ZB GaAs by optB88-vdW -> unit-cell volume 193.5 Å³, number of formula units Z 4
TlPbScCl6 (P-31c) by r²SCAN+rVV10 -> unit cell volume (18 atoms) 552.4 Å³